## NaLiSr4Co16Al12Si4 [P4/mmm]
r²SCAN results
cell volume (38 atoms): 602.7 Å³
volume per atom: 15.86 Å³

## AsGa$_{5}$InSb$_{5}$ [P3m1]
PBEsol results
cell volume: 342.0 Å³
number of atoms in the cell: 12